First-principles data

DFT-r2SCAN gives pyrochlore ytterbium stannate a volume of the conventional unit cell (Z = 8) of 1099 Å³. DFT-PBEsol gives Cd5SeTe4 (space group R3m) a unit cell volume (hexagonal axes, 30 atoms) of 987.4 Å³. PET-OMat-S (machine-learned potential) gives AlVSe4 (space group I-4, no. 82) a cell volume (Z = 2) of 335.3 Å³ and a volume per atom of 27.94 Å³. r2SCAN+rVV10 predicts that K2CoF2Br2 (space group C2/m, no. 12) has a volume of the conventional unit cell of 305.7 Å³, a number of atoms in the cell of 14 and a volume per atom of 21.83 Å³. r2SCAN+SOC predicts that TaAgZn2 (space group P4mm, no. 99) has a unit-cell volume of 62.26 Å³ and a number of atoms in the cell of 4. r2SCAN+rVV10 gives Rb6Ba3P4S16 (space group I-4c2) a cell volume V (116 atoms) of 3306 Å³. DFT-r2SCAN predicts that zinc-blende InSb (space group F-43m) has a unit cell volume of 281.8 Å³ and a number of formula units Z of 4. DFT-r2SCAN predicts that W4Ir2PtAg (space group Pmm2, no. 25) has a unit cell volume (Z = 1) of 122.2 Å³. DFT-r2SCAN predicts that Hf2V2C3 (space group I4/mmm, no. 139) has a cell volume V of 169.7 Å³, a number of formula units Z of 2 and a volume per atom of 12.12 Å³. r2SCAN+rVV10 predicts that C5H8Cu2N4 (space group Pna2_1, no. 33) has a unit cell volume of 772.9 Å³ and a number of formula units Z of 4. PET-OMat-S (machine-learned potential) predicts that ZnP2O6 (space group Cc) has a unit cell volume of 1016 Å³ and a number of atoms in the cell of 72. DFT-PBEsol gives NaCl-type lanthanum monotelluride a cell volume (Z = 4) of 261.0 Å³. DFT-HSE06 predicts that Ba4AsSe2F (space group P2/m, no. 10) has a unit cell volume of 276.8 Å³ and a number of formula units Z of 1. DFT-PBE predicts that B20 osmium monosilicide has a unit cell volume (8 atoms) of 109.6 Å³. DFT-r2SCAN gives CaIrF6 (space group R-3, no. 148) a conventional cell volume (hexagonal axes, 24 atoms) of 358.8 Å³ and a volume per atom of 14.95 Å³. r2SCAN+rVV10 gives C4H4N8O2 (space group P21/c) a unit-cell volume (Z = 2) of 346.7 Å³. r2SCANh predicts that Pt7Sn8ReS8 (space group P1, no. 1) has a unit-cell volume (24 atoms) of 467.0 Å³. DFT-r2SCAN predicts that ZrTiNbN4 (space group P2/m, no. 10) has a unit-cell volume of 83.51 Å³ and a number of atoms in the cell of 7. GFN1-xTB (tight binding) predicts that InGaN2 (space group P3m1, no. 156) has a conventional cell volume (4 atoms) of 59.91 Å³. DFT-r2SCAN gives Sc6Co5Al (space group Immm, no. 71) a unit cell volume of 394.3 Å³, a number of atoms in the cell of 24 and a volume per atom of 16.43 Å³. r2SCAN+rVV10 gives Hg4InSbSe4 (space group R3m) a conventional cell volume (hexagonal axes) of 905.4 Å³, a number of formula units Z of 3 and a volume per atom of 30.18 Å³. DFT-HSE06 predicts that RbZn4P3 (space group R-3m, no. 166) has a unit cell volume (hexagonal axes) of 504.0 Å³, a number of formula units Z of 3 and a volume per atom of 21.00 Å³. r2SCAN+U predicts that KTl2V3F12 (space group R-3m, no. 166) has a cell volume V (hexagonal axes) of 851.6 Å³ and a number of atoms in the cell of 54. PET-MAD-S 1.6+D3(BJ) (machine-learned potential) predicts that AlBNP (space group P-6m2, no. 187) has a cell volume of 59.08 Å³ and a number of formula units Z of 1.